Simulation summary

| crystal | space group | theory | remark | result |
|---|---|---|---|---|
| niobium tetratelluride | P4/mcc | SCAN | - | conventional cell volume 297.5 Å³; number of formula units Z 2 |
| Cd2Pb2SSe3 | P3m1 | vdW-DF-C09 | - | cell volume V 257.2 Å³; number of formula units Z 1 |
| SrPd2CdAl | I-4m2 | rSCAN | - | cell volume (Z = 2) 216.3 Å³; volume per atom 21.63 Å³ |
| ZrTi3Se8 | Cmmm | PBE | - | volume of the unit cell 575.7 Å³; number of atoms in the cell 24; volume per atom 23.99 Å³ |
| LiHf2N3 | Immm | r2SCAN | - | unit-cell volume (12 atoms) 135.7 Å³; volume per atom 11.31 Å³ |
| W3Si2 | P4/mbm | SG4 | - | volume of the unit cell 142.0 Å³; number of atoms in the cell 10; volume per atom 14.20 Å³ |
| HfZr2SiO8 | Amm2 | MACE-MPA-0 (machine-learned potential) | - | cell volume V 268.1 Å³; number of formula units Z 2; volume per atom 11.17 Å³ |
| V2CoNiSi2 | R-3m | PET-OMat-S (machine-learned potential) | doubtful: it relaxed to a cell whose proportions differ from the given one's by over 8% | volume of the conventional unit cell (hexagonal axes) 247.1 Å³; number of formula units Z 3 |
| wurtzite GeC | P63mc | PET-OMAD-S+D3(BJ) (machine-learned potential) | - | cell volume (4 atoms) 46.72 Å³ |
| Pb8SeTe7 | C2/m | PET-MAD-S 1.6 (machine-learned potential) | - | volume of the conventional unit cell 1102 Å³; number of atoms in the cell 32 |
| vanadium monoxide | P-3m1 | r2SCAN+U | - | cell volume (Z = 5) 101.2 Å³ |
| NiAgCu2 | R3m | PBEsol | - | unit cell volume (hexagonal axes, Z = 3) 150.3 Å³; volume per atom 12.53 Å³ |
| W2PtAl5 | P4/mmm | EAM (force field) | - | unit cell volume (Z = 1) 133.0 Å³ |
| TiV7O16 | P1 | r2SCAN | - | unit cell volume 246.2 Å³; number of formula units Z 1 |
| LiNbSe3 | R3c | MACE-MPA-0 (machine-learned potential) | - | unit cell volume (hexagonal axes, 30 atoms) 687.4 Å³ |
| Cs2Ce2Se3S | P3m1 | r2SCAN+rVV10 | - | conventional cell volume (8 atoms) 271.6 Å³ |